First-principles data

At the r2SCAN level, CaLaGa2 (Amm2, orthorhombic) shows a bare plasma frequency ωpl of 2.39 eV, a root-mean-square Fermi velocity of 2.91 ×10⁵ m/s, an interconnect figure of merit ρλ of 26.4 ×10⁻¹⁶ Ω m², a minimum plasma frequency of 1.91 eV, a highest plasma frequency ωp in any direction of 2.74 eV and a ρλ product along the best axis of 20.3 ×10⁻¹⁶ Ω m².

At the r2SCAN level, α-Si3N4 (P31c) shows a barrier height for polarisation switching, upper bound of 251 meV per atom, a polar well depth ΔE per atom (upper bound) of 251 meV per atom and an energy of the nonpolar reference structure relative to the polar phase of 251 meV per atom.